Calculated properties

P-type carriers in Zr₂TiO₆ (No. 136) was studied in HSE06 + spin-orbit coupling, where its Seebeck coefficient at 900 K (doping 1e+18 per cm³) equals 717 μV/K, its Seebeck coefficient at 900 K (doping 1e+19 per cm³) equals 519 μV/K, its Seebeck coefficient at 900 K (doping 1e+20 per cm³) equals 322 μV/K and its Seebeck coefficient at 900 K (doping 1e+21 per cm³) equals 143 μV/K.
Within r²SCAN shifted to the HSE06 gap + spin-orbit coupling, KBiCdBr₆ (No. 163) is found to have a refractive index at long wavelengths of 2.02, an electronic permittivity of 4.10, a refractive index at 589 nm of 2.14, a birefringence at long wavelengths of 0.039, a birefringence at 589 nm of 0.053 and a Abbe number of 10.